Within PBEsol+DMFT, an Ir₅Mn(010) slab (Cmmm) (17.0 Å slab) is found to have an electronic heat capacity coefficient γ of 33.042 mJ/(mol K²).

Within PBEsol+DMFT, IrPtRuV (Pmmm) is found to have an electronic heat capacity coefficient γ of 5.092 mJ/(mol K²).